Calculated properties

We ran r²SCAN+rVV10 on Bi2CuMnSe5 in Cmc21 and found that its ⟨q_Bader⟩(Bi) is 1.10 e, its ⟨q_Bader⟩(Cu) is 0.42 e, its ⟨q_Bader⟩(Mn) is 1.17 e and its ⟨q_Bader⟩(Se) is -0.76 e.

When Ca substituting for Na in CsNaPH in P3m1 (1 in 9) is calculated with TASK (remark: doubtful: the result may have an error that comes from the set-up or the analysis), the largest atomic spin magnetic moment is 0.061 μ_B.

We ran MS-PBEl on ZnBeGe₂P₂As₂ in No. 1 and found that its enthalpy of formation is -0.22 eV per atom.

When La3WO6(BO3) in P63 (at 300 K) is calculated with r2SCAN meta-GGA, the lattice thermal conductivity κ_L in the a direction is 1.3 W/(m K), the b-direction phonon thermal conductivity k_ph is 1.3 W/(m K) and the c-axis lattice thermal conductivity is 1.7 W/(m K).

When Hg4SeTe3 in P3m1 is calculated with r2SCAN meta-GGA, the volume per atom is 34.1 A^3/atom.

We ran r²SCAN + SOC on electron transport in WHfMgO₆ in No. 102 and found that its absolute Seebeck coefficient S(T = 900 K) at doping level N = 1e+18 cm⁻³ is -794 uV/K, its absolute Seebeck coefficient S(T = 900 K) at doping level N = 1e+19 cm⁻³ is -596 uV/K, its absolute Seebeck coefficient S(T = 900 K) at doping level N = 1e+20 cm⁻³ is -397 uV/K and its absolute Seebeck coefficient S(T = 900 K) at doping level N = 1e+21 cm⁻³ is -200 uV/K.

We ran r2SCAN meta-GGA on LiSbS₂ in No. 148 and found that its hydrostatic pressure coefficient of the energy gap is -126 meV/GPa, its calculated volumetric deformation potential of the energy gap is 2.80 eV, its calculated volume deformation potential of the minimum direct band gap is 1.89 eV and its bulk modulus of elasticity is 22.2 GPa.

When free holes in PtErSb in No. 216 is calculated with HSE06 hybrid DFT, the maximum PF/τ at room temperature is 9.9 ×10¹⁰ W/(m K² s), the maximum PF/τ at 600 K is 26 ×10¹⁰ W/(m K² s) and the maximum PF/τ at 900 K is 46 ×10¹⁰ W/(m K² s).